DFT results

Fe1 Ir3 (Pm-3m), dilute Mn solute; DFT-r2SCAN (remark: it replaces Fe); solution enthalpy at the solid solubility limit -0.04 eV; volume change 0.6 Å³ per solute atom; magnetic moment m of the solute 3.4 μ_B
Mg4CoFe10O20 (C2/c); r²SCAN+U; heat of formation -2.00 eV/atom
Zn3Al5 (P4/mmm), (100) surface, ending in Al (out of Zn2Al2) over 2 Al (out of ZnAl3), ZnAl2 (out of Zn2Al2) and ZnAl3; DFT-r2SCAN; workfunction 4.06 eV
Ge2MoO7 (I212121); DFT-r2SCAN; density 3.83 g/cc; formation energy with respect to competing phases 100 meV atom⁻¹; cohesive energy (E_coh) 5.15 eV/atom
CsAlH5As3O12 (Cc); r²SCAN shifted to the HSE06 gap; absorption threshold for vertical transitions at α = 1 μm⁻¹ 6.12 eV; computed absorption onset relative to the band gap 0.36 eV; absorption threshold for vertical transitions at α = 10 μm⁻¹ 6.84 eV; direct-transition absorption coefficient α(589 nm) 0.00 per μm; maximum theoretical PV efficiency for a 0.5-micrometer-thick absorber (direct absorption only) 0.0 %
C16H18ClNO3 (P2_1); r²SCAN+rVV10; cell volume per atom 9.3 Å^3/atom
ordered Mg0.5Zn0.5Te (I-42d), vanadium substitutional on Mg; DFT-HSE06; (1+/0) level relative to the valence band maximum 0.79 eV; (1+/0) level's depth below the conduction band minimum 2.00 eV; (0/1-) level relative to the valence band maximum 2.60 eV; (0/1-) level's depth below the conduction band minimum 0.19 eV
Cu5Au7Sn (Imm2); DFT-r2SCAN; Cu 3d orbital occupancy per atom 9.8; centroid of the occupied Cu 3d PDOS (EF = 0) -2.60 eV; Au 5d orbital occupancy per atom 9.7; centroid of the occupied Au 5d PDOS (EF = 0) -4.57 eV; Sn 5s orbital occupancy per atom 1.8; centroid of the occupied Sn 5s PDOS (EF = 0) -6.65 eV
N3 Sr2 V1 (C2/c), holes; r²SCAN + SOC; maximum S²σ/τ at 300 K 13 ×10¹⁰ W/(m K² s); maximum S²σ/τ at 600 K 22 ×10¹⁰ W/(m K² s); maximum S²σ/τ at 900 K 28 ×10¹⁰ W/(m K² s)
Hf3Ni4Sb2As2 (I-42m), at 600 K; DFT-r2SCAN; 100 × F_cubic/F_harmonic at classical thermal displacements 19; Γ_4ph as a percentage of Γ_total for heat-carrying phonons 5; Wigner coherence term as a percentage of total κL 5
Ta2O5 (Pbam); DFT-r2SCAN; second-order elastic constant C11 48.0 GPa; second-order elastic constant C12 44.8 GPa; second-order elastic constant C13 -38.8 GPa; second-order elastic constant C22 60.4 GPa; second-order elastic constant C23 -31.4 GPa; second-order elastic constant C33 157 GPa
O0.5714In0.1429Ga0.1429Zn0.1429 glass, Tl substitutional on Ga (Tl_Ga); DFT-HSE06 (remark: this method failed its lab check; a learned potential made the glass); σ of ε(+1/0) − E_VBM over sites 0.23 eV
Cu1 Sc3 (Pnma); HISS; computed band gap Eg 0.00 eV
Ba1 Fe2 O8 P2 (P1), absolute temperature 600 K; r²SCAN+U; κ-weighted median phonon group velocity for transport along the least conductive direction 1.8 km/s; median relaxation time of heat-carrying phonons along the lowest-κ direction 2.9 ps
Li2SnF6 (P-31m); SG4; static relative permittivity 7.2
In1 Ir1 La2 (P4/mmm); DFT-r2SCAN; L* value 78; CIELAB a* 2; color parameter b* 1; CIELAB chroma C* 2
Mo0.75Ir0.25O2 (P42/mnm), random alloy; r²SCAN+U; cell volume per atom 11.3 Å^3/atom
Bi2 Ca2 O7 (Imma); DFT-r2SCAN; avg. Bader vol. (Ca) 12.6 Å3; avg. Bader vol. (Bi) 12.7 Å3; avg. Bader vol. (O) 15.0 Å3
Ag1 In1 Mg2 Se4 (Cm), (010) face, film thickness 8.5 Å; DFT-PBEsol; E_vac − E_CBM 4.29 eV
Al2 O7 Si1 Sr2 (P2_1), electrons; HSE06 + SOC; S (900 K, doping 1e+18 cm⁻³) -530 uV/K; S (900 K, doping 1e+19 cm⁻³) -334 uV/K; S (900 K, doping 1e+20 cm⁻³) -153 uV/K
Sn0.77In0.23O1.885 glass; DFT-r2SCAN (remark: a learned potential made the glass); static k value 14.7
Ag1 Li1 Na1 Sb1 (P6_3mc); DFT-r2SCAN; length of lattice vector a 4.808 Å; length of lattice vector c 8.791 Å; density 4.899 g/cc; average nearest-neighbour interatomic distance 2.864 Å; shortest Na nearest-neighbour distance 2.902 Å; largest Na–ligand distance in the first coordination shell 3.686 Å
Co1 Pt7 (Fm-3m), ferromagnetic configuration; DFT-HSE06 (remark: doubtful); net spin moment 0.65 μB per atom
K3 O7 Si2 V1 (Cmcm); r²SCAN+U; K 3p orbital occupancy per atom 6.0; normalized first moment of the occupied K 3p projected density of states about the VBM -13.11 eV; V 3d orbital occupancy per atom 3.0; normalized first moment of the occupied V 3d projected density of states about the VBM -2.17 eV; Si 3p orbital occupancy per atom 0.9; normalized first moment of the occupied Si 3p projected density of states about the VBM -5.33 eV
Au3 Pd12 Sb1 (P4/mmm), neutral Pd vacancy (V_Pd) (site 4 of 5), supercell size: 32 atoms; GAM; D(E) averaged from about 0.4 eV below to about 0.4 eV above EF 1.039 states/eV per atom
MnPd4CuGa2 (P4/mmm), at 6 GPa; LDA+SOC; D(E) averaged from about 0.4 eV below to about 0.4 eV above EF 0.421 states/eV per atom; maximum local spin moment 3.488 μ_B; maximum magnitude of the site-projected orbital moment 0.009 μ_B
CsLiZnTe2 (P3m1); DFT-HSE06; computed direct band gap 1.622 eV
Au1 Cl2 Rb1 (R-3m); r²SCAN+rVV10; valence-band hole effective mass within the ab plane 11 m_0; hole effective mass along the c axis 1.8 m_0
TlCuAsSe3 (P21/m); r²SCAN+rVV10; imaginary part of the interband dielectric function at 0.5 eV 26; imaginary part of the interband dielectric function at 0.75 eV 18; imaginary part of the interband dielectric function at 1 eV 12; imaginary part of the interband dielectric function at 1.25 eV 5.4; imaginary part of the interband dielectric function at 1.5 eV 3.5; imaginary part of the interband dielectric function at 2 eV 12
La1 Se4 Sr2 Y1 (P2/m); r²SCAN+rVV10; reflectance (λ = 450 nm) 9 %; reflectance (λ = 550 nm) 9 %; reflectance (λ = 633 nm) 14 %; reflectance (λ = 650 nm) 14 %
In2 Pd9 Sn1 (P4/mmm); DFT-r2SCAN; shortest Pd–In distance 2.82 Å; Pd–Pd nearest-neighbor distance 2.82 Å; shortest Pd–Sn distance 2.82 Å
Cs2 Fe1 Se2 (Ibam); r²SCAN+rVV10; net spin moment 0.80 μB per atom